DFT results

formula & space group & functional & energy spacing of the two uppermost valence bands [eV] \\
\hline
orthorhombic calcium titanate & - & r²SCAN & 0.00 \\
C$_{14}$H$_{16}$N$_2$O$_2$ & P2$_1$, #4 & r2SCAN+rVV10 & 0.00 \\
ordered BeI$_{0.5}$Cl$_{1.5}$ & Cm, #8 & r2SCAN+rVV10 & 0.42 \\
Sr(NO$_3$)$_2$ (strontium nitrate) & Pa$\bar{3}$, #205 & r²SCAN & 0.00 \\
copper scandium selenide (CuScSe$_2$) & P3m1, #156 & r²SCAN & 0.00 \\
LiAlGeS4 & I-4 & r²SCAN & 0.01 \\
Zn$_2$InSbO$_6$ & C2/c, #15 & r²SCAN & 0.00 \\
BaSnOTe & Pnma, #62 & r2SCAN+rVV10 & 0.00 \\